First-principles data

CuIn (space group #166) by PBE+SOC → unit cell volume (hexagonal axes) 111.7 Å³, number of atoms in the cell 6
rocksalt SbSn (space group #225) by SevenNet-0 (machine-learned potential) → volume of the conventional unit cell 238.8 Å³, number of formula units Z 4